Calculated properties

| Formula | Space group | Case | Functional | Result |
|---|---|---|---|---|
| MgO6Sn2Zn3 | P4mm | - | DFT (LDA) | average volume per atom 14.2 Å^3/atom |
| MgFeAs2O7 | P21/c | - | r²SCAN+U | energy above the convex hull 7 meV atom⁻¹; ρ_calc 4.21 g/cc |
| (010)-oriented AsSe2 surface | P21 | - | r²SCAN+rVV10 | E_surf 0.22 J/m2 |
| Cl10NaPu4 | I4/m | - | r²SCAN+U | plutonium 6d density of states at the Fermi energy per eV per plutonium atom 0.027; plutonium 5f density of states at the Fermi energy per eV per plutonium atom 2.96; chlorine 3p density of states at the Fermi energy per eV per chlorine atom 0.022 |
| Cl3I4Nb3Te | P3m1 | - | r²SCAN+rVV10 | d_NN(Nb–Cl) 2.44 Å; d_NN(Nb–Te) 2.70 Å; d_NN(Nb–I) 2.88 Å |
| R-3c AlF3(11-20) on Pnma Sr3SiO(100) | - | - | r²SCAN+rVV10 | interface separation energy 0.94 J/m2; minimum distance across the interface d_min 2.40 Å; interface dipole potential 3.97 eV |
| Al2Cu2Se3Te | C2 | conduction-band electrons | HSE06 with spin–orbit coupling | absolute Seebeck coefficient S(T = 600 K) at doping level N = 1e+18 cm⁻³ -364 μV K⁻¹; absolute Seebeck coefficient S(T = 600 K) at doping level N = 1e+19 cm⁻³ -179 μV K⁻¹; absolute Seebeck coefficient S(T = 600 K) at doping level N = 1e+20 cm⁻³ -60 μV K⁻¹ |
| CaGaMg3 | P21/m | - | DFT (r2SCAN) | elastic stiffness C44 41.9 GPa; elastic stiffness C55 24.1 GPa; elastic stiffness C66 31.8 GPa; elastic stiffness C15 3.8 GPa; elastic stiffness C25 -2.0 GPa; elastic stiffness C35 -2.9 GPa |